First-principles data

crystal	space group	theory	result
aluminum arsenate	Cmcm, no. 63	SevenNet-l3i5 (machine-learned potential)	volume of the unit cell 262.2 Å³; number of formula units Z 4
Al3 Mo4	I4/mmm, no. 139	MS0	volume of the unit cell (Z = 2) 213.9 Å³; volume per atom 15.28 Å³
H6 Ir1 Li1 Pb1	F-43m, no. 216	SevenNet-0 (machine-learned potential)	volume of the unit cell (36 atoms) 370.5 Å³
Ba2 O6 Pb1 Zr1	P4/mmm, no. 123	SCAN	volume of the unit cell 152.4 Å³; number of formula units Z 1; volume per atom 15.24 Å³